Simulation summary

Within DFT-r2SCAN, Ruddlesden–Popper Ti2Sr3O7 [I4/mmm] is found to have a bulk elastic modulus of 154 GPa. Within DFT-PBEsol, the (001) facet of CuBa2O3 [Immm] (d_slab = 6.5 Å) (remark: doubtful) is found to have a density of states within about 0.2 eV of the Fermi energy of 0.111 states/eV per atom. Within r²SCAN+U, CoKIO6 [P312] (remark: the magnetic order is undecided) is found to have a maximum local moment m_max of 0.93 μ_B, a magnetization of 0.09 T and an energy gain of the FM state over the most stable alternative spin configuration of 0.0 meV per magnetic atom. PbCa [Pm-3m] was studied in DFT-r2SCAN, where its cell volume per atom equals 30 Å³/atom. Within DFT-r2SCAN, AcYFr2S4 [P-3m1] is found to have an electronic dielectric constant of 4.49, a lowest optic-mode frequency ω_opt,min of 34 cm^-1 and a maximum phonon frequency ω_max of 277 cm^-1. SbAs3Se6 [P2_1] was studied in r²SCAN+rVV10, where its crystallographic density Dx equals 5.02 g cm⁻³ and its cohesive energy equals 2.97 eV atom⁻¹. HfKF5 [Cmce] was studied in DFT-r2SCAN, where its static dielectric constant κ equals 12. Within r²SCAN+rVV10 with independent particles and HSE06's gap, at 589 nm, Ge2ICl3 [P21/m] is found to have a refractive-index anisotropy Δn at 589 nm (when below the direct energy gap) of 0.380 and a n at 589 nm (for ħω < direct Eg) of 2.40. Within DFT-PBEsol, Ni2ScSi2 [I4/mmm] is found to have an e-ph-limited resistivity at room temperature, minimised over current direction of 10.62 μΩ-cm, an electrical resistivity anisotropy ratio (max/min) of 1.85 and a ρ(300 K) for 8 nm × 8 nm wire of 17.3 μΩ-cm. ScLa3P4 [Pm-3m] was studied in PET-OMAD-S (machine-learned potential), where its polycrystalline shear modulus in the Voigt-Reuss-Hill approximation equals 24.46 GPa, its isotropic Young's modulus in the Voigt–Reuss–Hill (VRH) scheme equals 65.00 GPa, its highest Γ-point phonon frequency of the simulation cell equals 219.9 cm^-1, its Poisson's ratio νH in the Hill approximation equals 0.329, its longitudinal wave speed cL in a polycrystal equals 4.454 km/s and its polycrystalline transverse sound velocity equals 2.249 km/s. Within r²SCANh, La5Lu3Hf8O28 [R3m] is found to have a cell volume per atom of 13 Å³/atom. AlAsO3 [P-31m] was studied in DFT-HSE06, where its calculated VBM–CBM gap equals 5.3 eV. Within r²SCAN+D4, CuNbCl6 [R3] is found to have a signed distance to the hull of all other phases (positive above) of 15 meV per atom. Within DFT-r2SCAN, CuLi4Cl5 [P2_1/m] is found to have an E_form of -1.7 eV atom⁻¹. Within r²SCAN+rVV10, InCsH4 [I-42m] is found to have a cell volume per atom of 24 Å³/atom. A two-dimensional crystal of Sb2Se3 [Pnma] (2-layer slab) was studied in PET-MAD-S 1.6+D3(BJ) (machine-learned potential), where its cleaving energy equals 0.4 J m⁻². Within r²SCAN+rVV10, CdTl2O2Cl4 [C2/m] is found to have a crystallographic density Dx of 5.86 g cm⁻³, a signed distance to the hull of all other phases (positive above) of 16 meV per atom and a cohesive energy of 2.94 eV atom⁻¹. Within PBEsol with the coupling to phonons, YRhBi [F-43m] is found to have a linear specific heat coefficient of 10.66 mJ/(mol K²). Within rev-vdW-DF2, MgO (+0.8% [001] uniaxial strain) is found to have an electron effective mass m* of 0.34 m_0. Within r²SCAN+U, Cs2TlNiO4 [Cmc21] is found to have a maximum local moment m_max of 1.87 μ_B, a magnetization of 0.00 T and an energy gain of the FM state over the most stable alternative spin configuration of -11 meV per magnetic atom. Within DFT-r2SCAN, Pt2Pd [P6_3/mmc] is found to have a cell volume per atom of 15 Å³/atom. Within DFT-PBE, KMnSn [P4/nmm] is found to have a crystallographic density Dx of 3.85 g cm⁻³, a signed distance to the hull of all other phases (positive above) of 290 meV per atom, a cohesive energy of 2.56 eV atom⁻¹ and an electronic density of states at the Fermi level N(EF) of 0.35 per eV per atom. Within DFT-PBEsol, D022 Al3V [I4/mmm] ((001)-plane biaxial strain: +2%) is found to have a calculated VBM–CBM gap of 0.0 eV. Within DFT-r2SCAN, PdScGe [Pnma] is found to have a width of the photon-energy range with indefinite permittivity of 0.00 eV, a C* (CIE L*C*h) of 2, a perceptual lightness L* of 74, a CIELAB a* of 1, a yellowness (b*) of 1 and a plasma energy (minimum over polarisation directions) of 2.61 eV.